DFT results

compound; space group; case; functional; remark; result
PbNpF6; Fm-3m; -; r2SCAN shifted to the HSE06 gap; -; "RI (long-wavelength limit) 1.46; optical dielectric constant 2.13; optical constant n at 589 nm 1.47; Abbe number 50; threshold energy for direct absorption of 1 per micrometer 6.36 eV; calculated E_onset − Eg 2.11 eV"
GeLa2Sb; Cmcm; -; r2SCAN+rVV10; -; "unscreened intraband plasma energy 2.31 eV; minimum unscreened ħω_p over polarizations 1.91 eV; lowest volume plasmon energy Ep 13.69 eV; αs (opaque sample) 58 %; visible light transmittance of a 10 nm film 34 %; spectral width of the indefinite-permittivity range 0.00 eV"
GeSiO4; P3121; -; HSE06; -; calculated lowest direct bandgap 6.66 eV
Cl2F2In2Mn; C2/m; -; r2SCAN+U+rVV10; -; "in-plane electron effective mass 0.38 mₑ; electron effective mass mn* (density of states) 0.84 mₑ; CB effective density of states at room temperature 1.9e+19 per cm³; gap to the next-higher conduction band in the same spin channel 0.36 eV; effective hole mass 1.2 mₑ; in-plane hole mass 0.90 mₑ"
Ag5O4PTe(001) surface; P4/nmm; Te-terminated, with 4 Ag beneath; r²SCAN; -; calculated Eg,surf 0.73 eV
TaRh2Al; P4/mmm; (110) surface, 6.1 Å film; r²SCAN; -; electron work function 4.7 eV
NiRhTa5V; P1; -; HSE06; -; density of states within about 0.4 eV of the Fermi energy 0.593 states/eV per atom
BaCrCuS3; P21/m; -; r²SCAN; -; "Pugh ratio (K/G) 1.77; longitudinal sound velocity 4.84 km s⁻¹; shear wave velocity 2.75 km s⁻¹; Debye velocity 3.05 km s⁻¹; Debye temp. 332 K; theoretical minimum κL 0.77 W/(m·K)"
Au2NiPd8; P-1; -; r²SCAN; -; "absolute local spin moment on Ni including SOC 1.28 μ_B; absolute local spin moment on Pd including SOC 0.24 μ_B; total spin magnetic moment with spin-orbit coupling 3.10 μB per formula unit"
Cs2Ac2PaS6; C2/m; -; r2SCAN+rVV10; -; "hull distance 53 meV per atom; E_coh 5.24 eV per atom; density 4.81 g/cm^3; SOC-corrected formation energy -2.094 eV per atom"
Cl7FMn3; Cm; -; r2SCAN+U+rVV10; -; magnetic moment 1.2 μB/atom
Al3TaTi2; P2/m; -; HSE12+SOC; -; atomic volume 16 Å³/atom
CoMn6Ru; Cmmm; -; r²SCAN; -; incompressibility 118 GPa
AsGa4NP2; P3m1; neutral As vacancy, 32-site supercell, all Δμ = 0 relative to the elemental phases; PBEsol; -; defect formation energy 2.3 eV
NbP2Se6; P1; -; r2SCAN+rVV10 and HSE06; signs depend on the cell's orientation; "piezoelectric constant d11 0.6 pC/N; piezoelectric constant d12 -0.7 pC/N; piezoelectric constant d13 -0.8 pC/N; piezoelectric constant d14 -4.2 pC/N; piezoelectric constant d15 0.9 pC/N; piezoelectric constant d16 -9.7 pC/N"
amorphous Ta2O5; -; Fe on Ta's site, mean over sites; HSE06; "this method missed its lab check; a learned potential made the glass"; "vertical charge transition level above the VBM, charge -3 to -2 2.74 eV; energy separation from the vertical -3 → -2 level up to the conduction band edge 2.15 eV"
Ag3Bi2K2Rb; R-3m; -; r2SCAN+rVV10; -; atomic volume 32 Å³/atom
rhombohedral Y2C(10-14)/rhombohedral LiPb(01-12); -; -; r2SCAN+rVV10; -; "interface separation energy 1.48 J/m²; shortest film–substrate distance 2.29 Å; ΔΦ (film relative to the substrate) -1.05 eV"
TiSiO4 (titanium orthosilicate); Pmmm; -; PBEsol; doubtful; "one-third of the trace of the high-frequency dielectric tensor 5.814; static refractive index n(0) averaged over directions 2.411"
Y2AgAuS4; P-6m2; -; r2SCAN and r2SCAN+rVV10; -; "no 2.223; index of refraction for c-polarized light 2.527"
Ta3Mo2Pd; P4/mmm; -; r²SCAN; -; "Vzz(Mo) 3.03 ×10²¹ V/m²; Mo-site field-gradient asymmetry parameter 0.00; Mo quadrupolar coupling magnitude 1.61 MHz; highest Mo NQR frequency 0.483 MHz; Vzz(Pd) -5.82 ×10²¹ V/m²; Pd-site field-gradient asymmetry parameter 0.00"
AlFe2Ge; Pm-3m; -; r²SCAN; -; "average Bader volume per Fe atom 14.2 Å³; average Bader volume per Al atom 6.1 Å³; average Bader volume per Ge atom 13.5 Å³"
CrMo2S2Se4; Pc; -; r2SCAN+rVV10; -; atomic volume 19 Å³/atom
Ba3Zn5; P63/mmc; -; r²SCAN; -; "real part ε1 of the complex permittivity for 633 nm light -7.3; imaginary dielectric function ε2(633 nm) 10"